PBE gives CaYSc2O5 (Cmcm) a net magnetic moment μ of 0.0 μ_B/atom.
PBEsol predicts that rhombohedral barium titanate has a net magnetic moment μ of 0.0 μ_B/atom.
r2SCAN+rVV10 predicts that LiInO2 (I41/amd) has a net magnetic moment μ of 0.0 μ_B/atom.
r²SCAN predicts that BiInS3 (Pnma) has a net magnetic moment μ of 0.0 μ_B/atom.